Computed values

CoBe2 [Fd-3m], (210) surface by DFT (r2SCAN) => WF 4.43 eV
cubic Laves phase YCo2(110) [No. 227], terminated by half a plane of Co, with YCo beneath by DFT (r2SCAN) => WF 3.53 eV
Pd1 Zn3(100) [No. 139], 9.4-Å-thick slab by DFT (PBEsol) => WF 4.46 eV
Hf6FeGa2 [P-62m], (0001) surface, ending in Hf3Ga2 over Hf3Fe by DFT (r2SCAN) => WF 3.45 eV
Ni1 Zn4 Zr1(001) [No. 63], spin-restricted by DFT (r2SCAN) => WF 3.94 eV
Al1 Au1 Ca1(100) [No. 129], 19.3-Å-thick slab by HSEsol => WF 3.63 eV
N1 Re2(0001) [No. 194], terminated by half a plane of N, with Re beneath by DFT (r2SCAN) => WF 5.79 eV
Ge1 P1 Zr4(100) [No. 124], Zr-terminated, with P beneath by DFT (r2SCAN) => WF 2.87 eV
Cu6Zn5Ge [P2/m], (001) surface, 19.1 Å film by DFT-LDA => WF 4.99 eV
Sc2 Y1 Zn1(001) [No. 71], YZn-terminated, with Sc beneath by DFT (r2SCAN) => WF 3.43 eV
Nb2 Ru1(11-20) [No. 164], 9.0-Å-thick slab by DFT (PBEsol) => WF 4.51 eV
Mo5 Nb1 Ta2(100) [No. 139], 4.5-Å-thick slab by DFT (r2SCAN) => WF 4.50 eV
As1 Si3 Te4 Y8(10-11) [No. 166], terminated by 2 Y, with Si2Te2 beneath by r2SCAN+rVV10 => WF 2.10 eV
nickeline (NiAs) [P63/mmc], (10-12) surface, no spin by DFT (r2SCAN) => WF 5.05 eV
Cu2HgSnTe2S2 [C2], (110) surface, ending in S over Cu, S and Sn by r2SCAN+rVV10 => WF 5.93 eV
CrB-type niobium monoboride(131) [No. 63] by DFT (r2SCAN) => WF 3.50 eV [experimental value: NbB (Cmcm): work function 3.58 eV (extrapolated to 0 K from linear high-temperature dependence)]